Calculated properties

Within r²SCAN, Ag2ZrSn in P4/mmm, No. 123 is found to have an unscreened Drude plasma energy of 3.96 eV, a lowest bare plasma energy over all polarisations of 2.74 eV, a lowest plasmon energy of 12.84 eV, a solar absorptivity of the opaque material of 49 %, a luminous transmittance of a 10 nm thick film of 29 % and a width of the hyperbolic region of 0.00 eV. Within r²SCAN, Y2Ta3Si4 in P2_1/c, No. 14 is found to have an unscreened Drude plasma energy of 2.57 eV, a lowest bare plasma energy over all polarisations of 2.31 eV, a lowest plasmon energy of 18.12 eV, a solar absorptivity of the opaque material of 48 %, a luminous transmittance of a 10 nm thick film of 26 % and a width of the hyperbolic region of 0.00 eV.